DFT results

Ho(OH)3 (P63/m), holes
functional: HSE06
Seebeck coefficient at 300 K (doping 1e+18 per cm³): 526 μV/K
Seebeck coefficient at 300 K (doping 1e+19 per cm³): 329 μV/K
Seebeck coefficient at 300 K (doping 1e+20 per cm³): 150 μV/K
Seebeck coefficient at 300 K (doping 1e+21 per cm³): 57 μV/K